Computed values

formula & case & method & remark & electron barrier [eV] & hole barrier [eV] \\
\hline
interface between Pd$_{2}$Si and O-terminated diamond(111) & - & r2SCAN with HSE06 band edges & this method failed its lab check & 3.73 & 1.56 \\
Pb on AlGaN2(10-10) & - & r2SCAN with HSE06 band edges & this method failed its lab check & 2.17 & 2.02 \\
Si→In substitution at the NiSi(101)/Si(111) junction interface & 1.95·10¹⁴ at./cm² & DFT-HSE06 & an idealized interface; the same calculation in r2SCAN failed its lab check & 0.64 & 0.52 \\
Al(111)/CaF$_{2}$(111) stack, coincidence cell 2 & - & r2SCAN+rVV10 with HSE06 band edges & this method failed a lab check: a barrier's change between two metals on one substrate & 2.69 & 6.80 \\
WN(10-10)/triclinic HfZrO$_{4}$(110) [baddeleyite (110)] stack & - & r2SCAN+rVV10 with HSE06 band edges & this method failed a lab check: a barrier's change between two metals on one substrate & 1.88 & 3.49 \\
interface between VPt and 6H-SiC(0001) & - & r2SCAN with HSE06 band edges & this method failed its lab check & 1.53 & 1.38 \\
Ti$_{2}$C(100)/SiC(100) [F-43m] stack & - & r2SCAN+rVV10 with HSE06 band edges & this method failed a lab check: a barrier's change between two metals on one substrate & 0.0512 & 2.17 \\
interface between Cu$_{2}$As and ZnO(0001) & - & r2SCAN with HSE06 band edges & this method failed its lab check & -0.11 & 2.60 \\
interface between Ru$_{2}$Si and Si(111), with segregated Ca & - & r2SCAN with HSE06 band edges & this method failed its lab check & 0.38 & 0.74 \\